Computed values

LaNiC2 (Amm2) was studied in PET-OMAD-S (machine-learned potential), where its frequency of the lowest Γ-point optical mode (negative values denote imaginary frequencies) equals 154.5 1/cm, its average linear thermal expansion coefficient at room temperature equals 8.710 10⁻⁶/K, its Grüneisen parameter at room temperature equals 1.544, its isobaric heat capacity at room temperature equals 77.36 J/(mol K) and its 298.15 K entropy equals 86.64 J/(mol K). Within DFT-PBEsol, C2 Si1 Ti1 (R3m) is found to have a frequency of the lowest Γ-point optical mode (negative values denote imaginary frequencies) of 164.7 1/cm, an average linear thermal expansion coefficient at room temperature of 2.657 10⁻⁶/K, an α⊥c(300 K) of 3.042 10⁻⁶/K, a c-axis coefficient of thermal expansion (CTE) at room temperature of 1.888 10⁻⁶/K, a Grüneisen parameter at room temperature of 0.654 and an isobaric heat capacity at room temperature of 64.44 J/(mol K). Ga1 Ni1 Sn1 (F-43m) was studied in DFT-PBEsol, where its frequency of the lowest Γ-point optical mode (negative values denote imaginary frequencies) equals 152.0 1/cm, its average linear thermal expansion coefficient at room temperature equals 14.42 10⁻⁶/K, its Grüneisen parameter at room temperature equals 1.923, its isobaric heat capacity at room temperature equals 73.95 J/(mol K) and its 298.15 K entropy equals 107.58 J/(mol K). Within DFT-PBEsol, SnSi11 (Pmm2) is found to have a frequency of the lowest Γ-point optical mode (negative values denote imaginary frequencies) of 69.83 1/cm, an average linear thermal expansion coefficient at room temperature of 2.166 10⁻⁶/K, a Grüneisen parameter at room temperature of 0.352, an isobaric heat capacity at room temperature of 245.3 J/(mol K) and a 298.15 K entropy of 263.8 J/(mol K).